crystal; space group; functional; remark; result
WScN₃; P2₁/m, no. 11; HSE06; -; "computed smallest direct band-gap energy E_g,dir 2.79 eV; computed band-gap energy (incl. SOC) 2.60 eV; computed minimum vertical band gap in the presence of SOC 2.80 eV"
PtPd₅Fe₂; Pbam, no. 55; r²SCAN; -; "plasma energy 5.05 eV; √⟨v_F²⟩ 5.27 ×10⁵ m/s; interconnect figure of merit ρλ 13.6 ×10⁻¹⁶ Ω m²; min. plasma freq. 4.86 eV; largest principal plasma frequency 5.20 eV; ρλ product along the best axis 12.7 ×10⁻¹⁶ Ω m²"
baghdadite (ZrCa₃Si₂O₉); -; r²SCAN; -; "modulus of elasticity in shear 58 GPa; Young's modulus of elasticity 148 GPa"
SiSb₄S₇; P3̄m1, no. 164; vdW-DF3-opt2; -; E_form -0.31 eV per atom
Cs3NaS; Pm-3m; HSE06; -; volume 64.4 Å3/atom
Sn₂Ag₂ScY; P3m1, no. 156; r²SCAN; -; "real part of the dielectric function at 633 nm 4.0; absorptive part ε_2 of the complex permittivity for 633 nm light 30"
OsZrAs(210) slab; Pnma, no. 62; the study of adsorption in HSE06 (starting from r²SCAN's structures); -; adsorption energy E_ads of H at the HSE06 level -0.948 eV
LuSr₂SbO₆; C2/m, no. 12; HSE06+BSE; doubtful; E_b (lowest direct exciton) 0.670 eV